First-principles data

MoNCl3 [P-1] was studied in r²SCAN with spin–orbit coupling, where its valence-band spin-splitting energy equals 0.00 meV, its valence-band spin-splitting coefficient α equals 0.00 eV Å, its SOC-induced conduction-band spin splitting equals 0.00 meV and its k-linear conduction-band spin-splitting coefficient equals 0.00 eV Å.
Within r²SCAN with spin–orbit coupling, RbLiSeCl6 [P312] is found to have a valence-band spin-splitting energy of 23 meV and a SOC-induced conduction-band spin splitting of 210 meV.
Within r²SCAN with spin–orbit coupling, PbZn(SeO4)2 [R-3] is found to have a valence-band spin-splitting energy of 0.00 meV, a valence-band spin-splitting coefficient α of 0.00 eV Å, a SOC-induced conduction-band spin splitting of 0.00 meV and a k-linear conduction-band spin-splitting coefficient of 0.00 eV Å.
C6H4IN3 [P21/c] was studied in r²SCAN with spin–orbit coupling, where its valence-band spin-splitting energy equals 0.00 meV, its valence-band spin-splitting coefficient α equals 0.00 eV Å, its SOC-induced conduction-band spin splitting equals 0.00 meV and its k-linear conduction-band spin-splitting coefficient equals 0.00 eV Å.
Ba2HOAt [C2/m] was studied in r²SCAN with spin–orbit coupling, where its valence-band spin-splitting energy equals 0.00 meV, its valence-band spin-splitting coefficient α equals 0.00 eV Å, its SOC-induced conduction-band spin splitting equals 0.00 meV and its k-linear conduction-band spin-splitting coefficient equals 0.00 eV Å.
KB3SeO7 [P21/c] was studied in r²SCAN with spin–orbit coupling, where its valence-band spin-splitting energy equals 0.00 meV, its valence-band spin-splitting coefficient α equals 0.00 eV Å, its SOC-induced conduction-band spin splitting equals 0.00 meV and its k-linear conduction-band spin-splitting coefficient equals 0.00 eV Å.
La2GaAlO6 [C2/m] was studied in r²SCAN with spin–orbit coupling, where its valence-band spin-splitting energy equals 0.00 meV, its valence-band spin-splitting coefficient α equals 0.00 eV Å, its SOC-induced conduction-band spin splitting equals 0.00 meV and its k-linear conduction-band spin-splitting coefficient equals 0.00 eV Å.
Within r²SCAN with spin–orbit coupling, Rb3SnS3 [C2/m] is found to have a valence-band spin-splitting energy of 0.00 meV, a valence-band spin-splitting coefficient α of 0.00 eV Å, a SOC-induced conduction-band spin splitting of 0.00 meV and a k-linear conduction-band spin-splitting coefficient of 0.00 eV Å.